First-principles data

InGa2AlSb2As2 [Amm2]; DFT (r2SCAN); cell volume: 436.4 Å³; number of atoms in the cell: 16